* RbCuF4 (space group P21/c): r2SCAN EFG tensor eigenvalue Vzz for Rb -2.04 ×10²¹ V/m², asymmetry parameter of the electric field gradient at Rb 0.60, absolute value of eQV_zz/h at the rubidium nucleus 6.58 MHz, highest zero-field quadrupole resonance frequency of the Rb nuclei 3.48 MHz, EFG tensor eigenvalue Vzz for Cu -23.3 ×10²¹ V/m², asymmetry parameter of the electric field gradient at Cu 0.02